{"compound": "CuNaKAs", "space_group": "Pmma", "method": "GGA-PBEsol", "bulk modulus of elasticity [GPa]": 27, "G [GPa]": 12, "Young's modulus E [GPa]": 32}
{"compound": "gallium(III) arsenate (GaAsO4)", "space_group": "I-4", "method": "r²SCAN", "bulk modulus of elasticity [GPa]": 25, "G [GPa]": 15, "Young's modulus E [GPa]": 39}